Computed values

r2SCAN+U run on cubic FeO₆Sr₂Zr (Fm-3m, #225) finished: states at the Fermi level = 0.13 per eV per atom
r2SCAN run on tetragonal AgCo₂La₅ (I4/mcm, #140) finished: states at the Fermi level = 0.69 per eV per atom
HISS run on La5YMo2O12 (P1) (remark: not the ground state) finished: computed band gap = 3.45 eV
r2SCAN run on monoclinic CsHO₄Se (P2₁/c, #14) finished: electron Frohlich coupling = 4.45, electron polaron binding = 139 meV, electron polaron mass = 1.8 m_e, hole Frohlich coupling = 23.4, mean longitudinal polar phonon = 29 meV